compound	space group	functional	remark	net magnetic moment per formula unit [μB]
Cr2NiIn	P21/m	DFT-r2SCAN	-	0.00
Cs6ScS4	P63mc	r2SCAN+rVV10	-	0.00
Hf6Ta19C21N6	P-31m	DFT-r2SCAN	-	0.00
Pm2SCl2	R-3m	rev-vdW-DF2	4f moments left out	0.00
CoPd2Fe	P2/m	DFT-r2SCAN	another spin order may be lower	5.57
CaIn3	Pm-3m	revTPSS	-	0.00
usovite-type Ba2CaCuV2F14	-	r2SCAN+U	-	3.0
magnesium silicon arsenide	Pna21	DFT-r2SCAN	-	0.00
Fe5O6(OH)2	Imm2	DFT-r2SCAN	-	14.00
MoPt4	Immm	DFT-r2SCAN	-	0.00
FeNi7	P-6m2	DFT-r2SCAN	-	8.23
CsAuOF2	P21/m	DFT-HSE06	-	0.00
Ba2CdO3	Imm2	r2SCAN+rVV10	-	0.00
Co3NiRu4	Im-3m	DFT (LDA)	another spin order may be lower	3.84
YCdTl2	Fm-3m	DFT-r2SCAN	-	0.00
PbThF6	P-6	r2SCAN+rVV10	-	0.00